First-principles data

r2SCAN shifted to the HSE06 gap run on BaUTiO6 in P21/c finished: long-wavelength index of refraction = 1.99, ε∞ = 3.96, refractive index at 589 nm = 2.04, long-wavelength birefringence = 0.108, 589 nm birefringence = 0.094, Abbe number (νd) = 25
r2SCAN+rVV10 shifted to the HSE06 gap run on I1 O4 Pb1 W1 in C2/m finished: long-wavelength index of refraction = 2.09, ε∞ = 4.36, refractive index at 589 nm = 2.21, long-wavelength birefringence = 0.321, 589 nm birefringence = 0.461, absorption threshold for vertical transitions at α = 1 μm⁻¹ = 2.31 eV
r2SCAN shifted to the HSE06 gap run on Ba2 F6 Mg1 in P2_1/c finished: long-wavelength index of refraction = 1.47, ε∞ = 2.17, refractive index at 589 nm = 1.48, long-wavelength birefringence = 0.013, 589 nm birefringence = 0.014, Abbe number (νd) = 95
r2SCAN+rVV10 shifted to the HSE06 gap run on needle-like SrHfSe3 in Pnma finished: long-wavelength index of refraction = 2.92, ε∞ = 8.52, refractive index at 589 nm = 3.75, long-wavelength birefringence = 0.077, 589 nm birefringence = 0.155, absorption threshold for vertical transitions at α = 1 μm⁻¹ = 1.84 eV
r2SCAN shifted to the HSE06 gap run on Cl1 O4 P1 Sr2 in Pbcm finished: long-wavelength index of refraction = 1.66, ε∞ = 2.76, refractive index at 589 nm = 1.68, long-wavelength birefringence = 0.017, 589 nm birefringence = 0.018, Abbe number (νd) = 65
r2SCAN+U+rVV10 shifted to the HSE06 gap run on Br6 In1 K2 V1 in P-1 finished: long-wavelength index of refraction = 2.34, ε∞ = 5.49, refractive index at 589 nm = 1.79, long-wavelength birefringence = 0.590, 589 nm birefringence = 0.930, absorption threshold for vertical transitions at α = 1 μm⁻¹ = 1.19 eV
r2SCAN+U shifted to the HSE06 gap run on Co1 Mn3 O8 in R-3m finished: long-wavelength index of refraction = 2.56, ε∞ = 6.58, refractive index at 589 nm = 2.79, long-wavelength birefringence = 0.073, 589 nm birefringence = 0.148, absorption threshold for vertical transitions at α = 1 μm⁻¹ = 2.70 eV
r2SCAN+U+rVV10 shifted to the HSE06 gap run on Cd1 F8 H2 Mn1 in C2/m finished: long-wavelength index of refraction = 1.55, ε∞ = 2.42, refractive index at 589 nm = 1.57, long-wavelength birefringence = 0.100, 589 nm birefringence = 0.105, Abbe number (νd) = 42
r2SCAN+rVV10 shifted to the HSE06 gap run on Ca1 In6 Te10 in C2 finished: long-wavelength index of refraction = 2.83, ε∞ = 8.03, refractive index at 589 nm = 3.33, long-wavelength birefringence = 0.055, 589 nm birefringence = 0.160, absorption threshold for vertical transitions at α = 1 μm⁻¹ = 1.90 eV
r2SCAN+rVV10 shifted to the HSE06 gap run on CsKGeSe2S in C2/m finished: long-wavelength index of refraction = 2.03, ε∞ = 4.13, refractive index at 589 nm = 2.12, long-wavelength birefringence = 0.166, 589 nm birefringence = 0.203, Abbe number (νd) = 15
r2SCAN shifted to the HSE06 gap run on Nb2 O15 Ti2 Y4 in Imm2 finished: long-wavelength index of refraction = 2.22, ε∞ = 4.94, refractive index at 589 nm = 2.29, long-wavelength birefringence = 0.060, 589 nm birefringence = 0.073, Abbe number (νd) = 25
r2SCAN shifted to the HSE06 gap run on ordered BeSe0.5S0.5 in P-4m2 finished: long-wavelength index of refraction = 2.30, ε∞ = 5.27, refractive index at 589 nm = 2.36, long-wavelength birefringence = 0.005, 589 nm birefringence = 0.006, Abbe number (νd) = 28
r2SCAN shifted to the HSE06 gap run on Mn4Te3Se in P-6m2 finished: long-wavelength index of refraction = 3.26, ε∞ = 10.6, refractive index at 589 nm = 4.16, long-wavelength birefringence = 0.017, 589 nm birefringence = 0.170, absorption threshold for vertical transitions at α = 1 μm⁻¹ = 1.93 eV
r2SCAN+rVV10 shifted to the HSE06 gap run on C3H2K2O5 in P2_1/c finished: long-wavelength index of refraction = 1.55, ε∞ = 2.40, refractive index at 589 nm = 1.56, long-wavelength birefringence = 0.052, 589 nm birefringence = 0.055, Abbe number (νd) = 61
r2SCAN shifted to the HSE06 gap run on O11 Sn4 Sr4 in P1 finished: long-wavelength index of refraction = 2.17, ε∞ = 4.73, refractive index at 589 nm = 2.74, long-wavelength birefringence = 0.140, 589 nm birefringence = 1.067, absorption threshold for vertical transitions at α = 1 μm⁻¹ = 2.11 eV
r2SCAN+rVV10 shifted to the HSE06 gap run on Bi1 La1 O1 Te2 in P4/nmm finished: long-wavelength index of refraction = 4.58, ε∞ = 21.0, long-wavelength birefringence = 1.783, 589 nm birefringence = 1.412, absorption threshold for vertical transitions at α = 1 μm⁻¹ = 0.93 eV
r2SCAN+rVV10 shifted to the HSE06 gap run on RbAuBr3 in C2/m finished: long-wavelength index of refraction = 3.02, ε∞ = 9.11, long-wavelength birefringence = 1.574, 589 nm birefringence = 0.945, absorption threshold for vertical transitions at α = 1 μm⁻¹ = 0.86 eV
r2SCAN+rVV10 shifted to the HSE06 gap run on F1 N1 Ti1 in Pmmn finished: long-wavelength index of refraction = 2.66, ε∞ = 7.09, refractive index at 589 nm = 2.85, long-wavelength birefringence = 0.917, 589 nm birefringence = 1.362, absorption threshold for vertical transitions at α = 1 μm⁻¹ = 1.71 eV
r2SCAN shifted to the HSE06 gap run on Ag1 As1 O5 Sn1 in C2/c finished: long-wavelength index of refraction = 1.89, ε∞ = 3.58, refractive index at 589 nm = 1.93, long-wavelength birefringence = 0.024, 589 nm birefringence = 0.021, absorption threshold for vertical transitions at α = 1 μm⁻¹ = 3.14 eV
r2SCAN shifted to the HSE06 gap run on K1 Se8 V5 in Cm finished: long-wavelength index of refraction = 3.60, ε∞ = 12.9, refractive index at 589 nm = 3.06, long-wavelength birefringence = 0.168, 589 nm birefringence = 0.340, absorption threshold for vertical transitions at α = 1 μm⁻¹ = 0.92 eV
r2SCAN shifted to the HSE06 gap run on Cu1 Nd2 O14 S2 Te2 in P-1 finished: long-wavelength index of refraction = 1.77, ε∞ = 3.12, refractive index at 589 nm = 1.79, long-wavelength birefringence = 0.081, 589 nm birefringence = 0.089, Abbe number (νd) = 55
r2SCAN+rVV10 shifted to the HSE06 gap run on Br6 Cs1 Na1 Tc1 in P-31c finished: long-wavelength index of refraction = 1.86, ε∞ = 3.46, refractive index at 589 nm = 1.96, long-wavelength birefringence = 0.006, 589 nm birefringence = 0.020, Abbe number (νd) = 9.6
r2SCAN shifted to the HSE06 gap run on Ag1 O6 V2 in P-1 finished: long-wavelength index of refraction = 2.89, ε∞ = 8.34, long-wavelength birefringence = 0.893, 589 nm birefringence = 1.151, absorption threshold for vertical transitions at α = 1 μm⁻¹ = 1.85 eV, calculated energy difference ΔE (absorption onset minus band gap) = 0.24 eV
r2SCAN+U shifted to the HSE06 gap run on Ag1 Co1 O4 P1 in I-4 finished: long-wavelength index of refraction = 1.70, ε∞ = 2.87, refractive index at 589 nm = 1.72, long-wavelength birefringence = 0.014, 589 nm birefringence = 0.016, Abbe number (νd) = 43
r2SCAN+rVV10 shifted to the HSE06 gap run on Cu1 K1 Pu1 Se3 in Cmcm finished: long-wavelength index of refraction = 2.92, ε∞ = 8.55, refractive index at 589 nm = 2.29, long-wavelength birefringence = 0.854, 589 nm birefringence = 0.409, absorption threshold for vertical transitions at α = 1 μm⁻¹ = 1.29 eV
r2SCAN+U shifted to the HSE06 gap run on Ca1 Fe1 La1 O6 W1 in P1 finished: long-wavelength index of refraction = 2.26, ε∞ = 5.11, refractive index at 589 nm = 2.47, long-wavelength birefringence = 0.062, 589 nm birefringence = 0.166, absorption threshold for vertical transitions at α = 1 μm⁻¹ = 2.12 eV
r2SCAN shifted to the HSE06 gap run on Np1 O6 Pt1 Sr2 in C2/m finished: long-wavelength index of refraction = 2.26, ε∞ = 5.12, refractive index at 589 nm = 2.43, long-wavelength birefringence = 0.208, 589 nm birefringence = 0.357, absorption threshold for vertical transitions at α = 1 μm⁻¹ = 2.63 eV
r2SCAN shifted to the HSE06 gap run on Br2 F6 Rb3 Re1 in C2/m finished: long-wavelength index of refraction = 1.50, ε∞ = 2.24, refractive index at 589 nm = 1.51, long-wavelength birefringence = 0.034, 589 nm birefringence = 0.031, absorption threshold for vertical transitions at α = 1 μm⁻¹ = 3.60 eV
r2SCAN shifted to the HSE06 gap run on LaYZn2As2O2 in P4mm finished: long-wavelength index of refraction = 2.96, ε∞ = 8.76, refractive index at 589 nm = 3.29, long-wavelength birefringence = 0.178, 589 nm birefringence = 0.300, absorption threshold for vertical transitions at α = 1 μm⁻¹ = 2.19 eV
r2SCAN+rVV10 shifted to the HSE06 gap run on Ag2 Ge1 Se1 Te2 in Cmc2_1 finished: long-wavelength index of refraction = 3.43, ε∞ = 11.8, refractive index at 589 nm = 3.21, long-wavelength birefringence = 0.242, 589 nm birefringence = 0.674, absorption threshold for vertical transitions at α = 1 μm⁻¹ = 0.79 eV
r2SCAN shifted to the HSE06 gap run on Al1 N7 O2 Ra1 Si5 in P1 finished: long-wavelength index of refraction = 1.91, ε∞ = 3.65, refractive index at 589 nm = 1.94, long-wavelength birefringence = 0.025, 589 nm birefringence = 0.026, Abbe number (νd) = 48
r2SCAN shifted to the HSE06 gap run on K2PbHgO4 in P2/m finished: long-wavelength index of refraction = 2.11, ε∞ = 4.47, refractive index at 589 nm = 2.25, long-wavelength birefringence = 0.157, 589 nm birefringence = 0.198, absorption threshold for vertical transitions at α = 1 μm⁻¹ = 2.10 eV